{"formula": "Er₂OS₂", "sg": "P2₁/c", "case": "T = 600 K", "xc": "DFT (r2SCAN)", "median mean free path of heat-carrying phonons [nm]": 20, "thermal-conductivity-weighted median phonon group velocity [km s⁻¹]": 2.2, "median lifetime of the phonons responsible for heat conduction [ps]": 7.9}
{"formula": "ordered LaZn₂Ga₀.₅Al₁.₅", "sg": "P4̄m2", "xc": "DFT (r2SCAN)", "ωp [eV]": 4.70, "vF,rms [×10⁵ m/s]": 7.51, "λ × ρ0 [×10⁻¹⁶ Ω m²]": 17.5, "lowest Drude plasma frequency [eV]": 3.94, "highest plasma frequency ωp in any direction [eV]": 5.04, "ρλ product along the best axis [×10⁻¹⁶ Ω m²]": 15.8}
{"formula": "churchite-type YPO₄·2H₂O", "xc": "r2SCAN+rVV10 shifted to the HSE06 gap", "long-wavelength refractive index": 1.63, "high-frequency dielectric constant ε∞": 2.66, "refractive index at 589 nm": 1.64, "birefringence in the long-wavelength limit": 0.029, "Δn(589 nm)": 0.030, "Abbe no.": 76}
{"formula": "TiMoTaC3", "sg": "P3m1", "xc": "hybrid DFT (HSE06)", "D(E) averaged from about 0.2 eV below to about 0.2 eV above EF [states/eV per atom]": 0.262}
{"formula": "Ho₂Rh₃Ga", "sg": "P3̄m1", "xc": "r2SCAN, from the Fermi surface", "mean free-carrier plasma frequency ωpl [eV]": 2.98}
{"formula": "bismuth disulfide (BiS₂)", "sg": "C2/m", "case": "Hf substituting for Bi", "xc": "a hydrogen-like model (on r2SCAN+rVV10's band mass)", "remark": "a hydrogen-like estimate", "donor ionization energy ΔED from the conduction band edge [eV]": 0.00, "depth of the deepest CTL from the closest band edge [eV]": 0.00}
{"formula": "Sc₄Ir₂Pt", "sg": "R3̄m", "xc": "DFT (r2SCAN)", "Sc 3d PDOS per atom integrated over occupied states": 1.8, "scandium 3d band centre (filled states only, Fermi level at zero) [eV]": -2.36, "Ir 5d PDOS per atom integrated over occupied states": 8.2, "iridium 5d band centre (filled states only, Fermi level at zero) [eV]": -2.76, "Pt 5d PDOS per atom integrated over occupied states": 9.0, "platinum 5d band centre (filled states only, Fermi level at zero) [eV]": -3.87}
{"formula": "AgInTe2", "sg": "I-42d", "xc": "hybrid DFT (HSE06)", "calculated electronic band gap [eV]": 0.99, "experiment": "band gap 0.95 eV (chalcopyrite, thermal gap at 0 K)"}
{"formula": "amorphous Zr49Si35Hf16 oxide", "xc": "r2SCAN+rVV10", "remark": "a learned potential made the glass", "mass density [g/cm³]": 5.01}
{"formula": "cubic cobalt disilicide (111)/trigonal CaMg₂As₂ (0001)", "xc": "r2SCAN+rVV10", "remark": "this method failed a lab check: work of separation", "work of separation per unit area [J/m^2]": 1.39}
{"formula": "Li₂UPd₅", "sg": "I4/mmm", "xc": "DFT (r2SCAN)", "orbital-resolved DOS at EF for U 6d (eV⁻¹ per U atom)": 0.49, "orbital-resolved DOS at EF for U 5f (eV⁻¹ per U atom)": 0.48, "orbital-resolved DOS at EF for Pd 4d (eV⁻¹ per Pd atom)": 0.13}
{"formula": "BaCa2V2O8", "sg": "R-3", "xc": "DFT (r2SCAN)", "electron effective mass m* [m₀]": 7.90}
{"formula": "MnGa2S2O2", "sg": "C2", "xc": "hybrid DFT (HSE06)", "remark": "not the ground state", "average volume per atom [Å^3/atom]": 17.3}
{"formula": "zinc-blende gallium(III) arsenide", "sg": "F4̄3m", "case": "complex formed by a missing Ga atom and Si substituting for Ga", "xc": "DFT (r2SCAN)", "remark": "v_Ga can rearrange into a lower defect", "binding energy (> 0 is attractive) for Si_{Ga}• + v_{Ga}′ ⇌ (Si_{Ga}–v_{Ga})× [eV]": 0.44, "binding energy (> 0 is attractive) for Si_{Ga}• + v_{Ga}′′ ⇌ (Si_{Ga}–v_{Ga})′ [eV]": 0.69, "binding energy (> 0 is attractive) for Si_{Ga}• + v_{Ga}′′′ ⇌ (Si_{Ga}–v_{Ga})′′ [eV]": 0.88}
{"formula": "KF·2H₂O(010) slab", "sg": "Pmc2₁", "case": "top layer FH₂, then H, from the bulk band edges", "xc": "hybrid DFT (HSE06)", "surface EA [eV]": -0.15}
{"formula": "MgCoGa", "sg": "Imma", "xc": "DFT (r2SCAN)", "site-resolved magnetic moment (Mg) [Bohr magnetons]": -0.04, "site-resolved magnetic moment (Co) [Bohr magnetons]": 1.52}